## Na₃Tm₂BiS₆ (sodium thulium bismuth sulfide) (C2/m)
r2SCAN meta-GGA results
zz component of the Bi electric-field-gradient tensor in its principal axis system: -3.99 ×10²¹ V/m²
EFG asymmetry parameter η at the Bi site: 0.25
modulus of the bismuth nuclear quadrupole coupling e²Qq/h: 40.7 MHz
highest nuclear quadrupole resonance frequency of bismuth: 6.74 MHz

## BaIn₂P₂ (barium indium phosphide) (P2₁/m), (1 0 1̄) facet, outermost layer In, subsurface 2 P
r2SCAN+rVV10 results
shift of the outer In atoms toward the vacuum, relative to the slab midplane: -0.55 Å

## ordered MoS₁.₅Se₀.₅ (R3m), As dopant on a Se site (site 1 of 2), on 1 of 6 sublattice sites
rVV10 results
remark: doubtful: it relaxed to a cell whose proportions differ from the given one's by over 8%
substitutional energy: 1.3 eV

## NaCl-type ThGe
r2SCAN meta-GGA results
density of states at the Fermi level: 0.24 per eV per atom

## Mo₂Si (molybdenum silicide) (P3̄1m), +0.75% equibiaxial strain in (0001)
r2SCAN meta-GGA results
DOS within ~0.2 eV of E_F: 0.429 states/eV per atom
strain-induced change in total energy: 0.966 meV/atom
mean in-plane stress (negative in compression): 1.287 GPa

## HfSe₂(0001) on SrGeTeO₆(0001)
r2SCAN+rVV10 results
interfacial work of separation: 0.31 J m⁻²
closest atomic contact across the interface: 3.15 Å
dipole-induced potential shift at the interface: 0.64 eV

## (1 1 0)-oriented intermetallic YAg₂ surface (I4/mmm)
r2SCAN+rVV10 results
WF: 3.7 eV

## YAG (Y₃Al₅O₁₂), W dopant on an Y site
HSE06 hybrid DFT results
zero-phonon line (ZPL) for electron capture at q = +2: 3.46 eV
relaxation energy for electron capture in charge state +2: 1.34 eV
average phonon energy for electron capture in charge state +2: 73 meV
Huang–Rhys factor (lower bound) for electron capture in the +2 charge state: 18.5
classical electron capture barrier ΔE_b (initial charge +2): 0.83 eV
PL peak position for radiative electron capture by the +2 charge state: 2.11 eV